First-principles data

According to optB86b-vdW, ZnBr2 (space group I41/acd) has a volume of the conventional unit cell of 2766 Å³, a number of atoms in the cell of 96 and a volume per atom of 28.81 Å³. According to MS0, FrICl2 (space group No. 166) has a unit-cell volume (hexagonal axes) of 460.3 Å³ and a number of formula units Z of 3. At the PET-OMAD-S (machine-learned potential) level, Au6SnGe (space group No. 25) shows a volume of the conventional unit cell of 142.3 Å³ and a number of atoms in the cell of 8. According to vdW-DF-C09, HfZrN2 (space group No. 59) has a cell volume V of 93.74 Å³ and a number of atoms in the cell of 8.